1. W2RhB2 (space group Cmmm): r2SCAN meta-GGA mass per unit volume 14.64 g cm⁻³, ΔE vs. competing phases 111 meV per atom, atomization energy per atom 7.01 eV/atom, total density of states (TDOS) at EF 0.58 per eV per atom